Simulation summary

SnAu6Sr12 [Im-3, no. 204] | r²SCAN | states at Fermi level with spin-orbit coupling 0.76 per eV per atom
Rh2LaSb [Pnma, no. 62] | r²SCAN | states at Fermi level with spin-orbit coupling 0.49 per eV per atom
CuAu3Zn2 [Cmmm] | r²SCAN | states at Fermi level with spin-orbit coupling 0.26 per eV per atom
PbPd2Tb2 [P4/mbm, no. 127] | r²SCAN | states at Fermi level with spin-orbit coupling 0.53 per eV per atom
Hf3Ge2 [P4/mbm, no. 127] | r²SCAN | states at Fermi level with spin-orbit coupling 0.60 per eV per atom
HgCuBa2TlO5 [I4mm, no. 107] | r²SCAN+U | states at Fermi level with spin-orbit coupling 0.16 per eV per atom
Sn2CuMgAs4 [I-4, no. 82] | r²SCAN+rVV10 | states at Fermi level with spin-orbit coupling 0.43 per eV per atom
GaRu4Hf3 [R-3m, no. 166] | r²SCAN | states at Fermi level with spin-orbit coupling 0.44 per eV per atom
LaPdPtGe2 [P4/nmm] | r²SCAN | states at Fermi level with spin-orbit coupling 0.49 per eV per atom
Ir4Mg2Sc2B [I4/mmm, no. 139] | r²SCAN | states at Fermi level with spin-orbit coupling 0.24 per eV per atom | cohesive energy with spin-orbit coupling 5.52 eV/atom
GaAu [I4/mcm, no. 140] | r²SCAN | states at Fermi level with spin-orbit coupling 0.18 per eV per atom
IrTaSi [P21/m, no. 11] | r²SCAN | states at Fermi level with spin-orbit coupling 0.29 per eV per atom | cohesive energy with spin-orbit coupling 7.01 eV/atom
Au3IrHf2 [P4mm, no. 99] | r²SCAN | states at Fermi level with spin-orbit coupling 0.42 per eV per atom
Pu3PaBa4O12 [C2/m, no. 12] | r²SCAN | states at Fermi level with spin-orbit coupling 0.24 per eV per atom
Pt6CoTi [P4/mmm, no. 123] | r²SCAN | states at Fermi level with spin-orbit coupling 0.74 per eV per atom | cohesive energy with spin-orbit coupling 5.54 eV/atom
SnLa4As2Se [P2/m, no. 10] | r²SCAN+rVV10 | states at Fermi level with spin-orbit coupling 0.20 per eV per atom
Te3Se [Pmmn, no. 59] | r²SCAN+rVV10 | states at Fermi level with spin-orbit coupling 0.31 per eV per atom
Sn4Mn6ScGe2 [P6/mmm, no. 191] | r²SCAN | states at Fermi level with spin-orbit coupling 0.55 per eV per atom
InAu4Ti [Pmmm, no. 47] | r²SCAN | states at Fermi level with spin-orbit coupling 0.45 per eV per atom
Sn2AgLi2 [I41/amd, no. 141] | r²SCAN | states at Fermi level with spin-orbit coupling 0.22 per eV per atom
SrPtBi3 [Pmn21] | r²SCAN+rVV10 | states at Fermi level with spin-orbit coupling 0.45 per eV per atom
AuAg3Ca4 [Pmm2, no. 25] | r²SCAN | states at Fermi level with spin-orbit coupling 0.61 per eV per atom
Hf2NiIr [P21/m] | r²SCAN | states at Fermi level with spin-orbit coupling 0.65 per eV per atom | cohesive energy with spin-orbit coupling 6.53 eV/atom
Sn6GaBa2 [Fm-3m, no. 225] | r²SCAN | states at Fermi level with spin-orbit coupling 0.40 per eV per atom
Zn2Au4MgSr [R-3m, no. 166] | r²SCAN | states at Fermi level with spin-orbit coupling 0.34 per eV per atom
Pt2Y3La2 [C2/m, no. 12] | r²SCAN | states at Fermi level with spin-orbit coupling 0.89 per eV per atom | cohesive energy with spin-orbit coupling 5.13 eV/atom
Ta3WMo4 [P4/mmm] | r²SCAN | states at Fermi level with spin-orbit coupling 0.49 per eV per atom
Pt2ZrScLa2 [Ibam, no. 72] | r²SCAN | states at Fermi level with spin-orbit coupling 0.89 per eV per atom | cohesive energy with spin-orbit coupling 5.56 eV/atom
Ag4Pt2Pd [R-3m, no. 166] | r²SCAN | states at Fermi level with spin-orbit coupling 0.42 per eV per atom
Hg2Au2RbCs [P-3m1, no. 164] | r²SCAN | states at Fermi level with spin-orbit coupling 0.27 per eV per atom
AuCu2Ti3 [P4mm, no. 99] | r²SCAN | states at Fermi level with spin-orbit coupling 0.71 per eV per atom
Ga4Pt3MgBa2 [P-4m2, no. 115] | r²SCAN | states at Fermi level with spin-orbit coupling 0.62 per eV per atom